D019 MoCo3 in P63/mmc
functional: DFT (r2SCAN)
remark: doubtful
volume of the conventional unit cell: 90.76 Å³
number of atoms in the cell: 8
volume per atom: 11.35 Å³

SrMnO3 in P63/mmc
functional: DFT (PBE)
cell volume V: 127.7 Å³
number of formula units Z: 2

GaAl3N3As in Cm
functional: hybrid DFT (HSE06)
cell volume: 212.1 Å³
number of atoms in the cell: 16

3R-CaSi2 in R-3m
functional: DFT (r2SCAN)
unit cell volume (hexagonal axes): 202.4 Å³
number of formula units Z: 3

purple plague (AuAl2) in Fm-3m
functional: DFT (PBE)
conventional cell volume (Z = 4): 222.5 Å³

Hf2CO in P-3m1
functional: DFT (r2SCAN)
cell volume V: 48.73 Å³
number of atoms in the cell: 4

NiIn2 in Fm-3m
functional: DFT-LDA
unit cell volume: 220.6 Å³
number of atoms in the cell: 12
volume per atom: 18.38 Å³

1T-NiTe2 in P-3m1
functional: DFT (PBEsol)
unit cell volume (Z = 1): 67.22 Å³

HgZnTe2 in P3m1
functional: DFT-LDA
unit cell volume: 119.2 Å³
number of formula units Z: 1

Pt3NiSi4 in Pm
functional: PET-OMat-S (machine-learned potential)
cell volume V: 116.4 Å³
number of formula units Z: 1
volume per atom: 14.54 Å³

Sc4Mg3 in I4/mmm
functional: r2SCAN+rVV10
volume of the unit cell (Z = 2): 328.3 Å³
volume per atom: 23.45 Å³

LiYbTe2 in Fd-3m
functional: hybrid DFT (HSE06)
conventional cell volume (Z = 16): 1766 Å³